DFT results

| formula | symmetry | functional | remark | result |
|---|---|---|---|---|
| Ca-Mn-Al compound CaMn₃Al₉ | C2/m | r²SCAN | - | conventional cell volume 415.7 Å³; number of atoms in the cell 26 |
| WC-type MoN | P-6m2 | RPBE | - | unit-cell volume (Z = 1) 20.54 Å³; volume per atom 10.27 Å³ |
| NiNb4Se8 | P63/mmc | r²SCAN | - | volume of the unit cell 530.4 Å³; number of formula units Z 2 |
| InAl₄PN₆ | P3m1 | LDA | - | cell volume V (Z = 1) 133.6 Å³ |
| barium lanthanum selenide BaLa₂Se₃ | P3̄m1 | MACE-MPA-0 (machine-learned potential) | - | unit cell volume 185.1 Å³; number of atoms in the cell 6 |
| VRu2B | P21/m | r²SCAN | - | volume of the conventional unit cell (Z = 20) 901.6 Å³ |
| Li2HgSiSTe3 | Cm | PBE0-1/3 | - | conventional cell volume (Z = 2) 438.2 Å³ |
| InGa3P2As2 | P3m1 | HSE | - | volume of the unit cell 183.7 Å³; number of atoms in the cell 8 |
| Ti-Zr-Rh compound Ti₂ZrRh | P4/mmm | PET-OMat-S (machine-learned potential) | - | unit cell volume (4 atoms) 69.37 Å³ |
| copper tin arsenide Cu₄SnAs₁₀ | R3m | GGA-PBEsol | - | cell volume (hexagonal axes, 45 atoms) 952.2 Å³ |
| GST124 | R3̄m | PET-MAD-S 1.6 (machine-learned potential) | - | cell volume V (hexagonal axes) 628.3 Å³; number of formula units Z 3 |
| TaMo2Ga2B4 | P42/mmc | r²SCAN | - | unit-cell volume (18 atoms) 193.5 Å³ |
| SnTi₂S₂Se₄ | C2 | optB88-vdW | - | unit cell volume (Z = 2) 427.2 Å³ |
| PtHfO4 | P2/m | r²SCAN | - | volume of the unit cell 245.2 Å³; number of atoms in the cell 18 |
| Ta-Au compound TaAu₃ | I4/mmm | r2SCAN+SOC | - | unit cell volume (Z = 2) 137.1 Å³ |
| LuTiSn | P4/nmm | HISS | - | cell volume (Z = 2) 137.5 Å³ |
| InAl₃P₂SbAs | Cm | GGA-PBEsol | - | conventional cell volume 387.6 Å³; number of formula units Z 2; volume per atom 24.23 Å³ |
| MgInBr3 | Pnma | r²SCAN | - | unit cell volume 590.7 Å³; number of atoms in the cell 20 |
| TbCuSb2 | P4/nmm | r²SCAN | - | unit-cell volume (8 atoms) 183.0 Å³; volume per atom 22.87 Å³ |
| strontium magnesium gold silicide SrMgAuSi₂ | I4̄m2 | LDA | - | cell volume (Z = 2) 194.8 Å³ |
| tantalum monosulfide | P6₃/mmc | TPSS | - | conventional cell volume (4 atoms) 61.54 Å³ |
| manganese iron germanide Mn₂Fe₃Ge | P6₃/mmc | r²SCAN | - | volume of the conventional unit cell (Z = 2) 158.8 Å³ |
| cobalt technetium oxide CoTc₂O₈ | P3̄m1 | r2SCAN+U+rVV10 | - | unit cell volume 165.4 Å³; number of formula units Z 1 |
| In5P3As2 | Cm | GFN1-xTB (tight binding) | - | volume of the conventional unit cell (20 atoms) 542.2 Å³ |
| Bi₂OSe₂ | Pnma | r²SCAN | - | cell volume V 492.2 Å³; number of atoms in the cell 20; volume per atom 24.61 Å³ |
| LaMnFePb2 | I-4m2 | PET-OMat-S (machine-learned potential) | not the ground state | unit cell volume (10 atoms) 241.4 Å³ |
| cesium rubidium tin iodide CsRbSnI₆ | P4/nmm | MACE-MPA-0 (machine-learned potential) | - | volume of the unit cell (18 atoms) 850.9 Å³ |
| Pd5GaP | P4/mmm | HSEsol | - | volume of the unit cell (Z = 1) 99.95 Å³ |
| Y-Ta-Fe compound YTaFe₂ | P4/mmm | r²SCAN | - | unit cell volume (4 atoms) 70.92 Å³ |
| tantalum hafnium carbide TaHfC₂ | P4/mmm | GGA-PBEsol | - | volume of the conventional unit cell (4 atoms) 46.02 Å³; volume per atom 11.51 Å³ |
| MoSeTe | P3̄m1 | PBE+rVV10L | - | cell volume 138.7 Å³; number of atoms in the cell 6 |
| Pt-Ag-Cu compound PtAg₂Cu₃ | Cm | GGA-PBEsol | - | cell volume (Z = 2) 166.5 Å³ |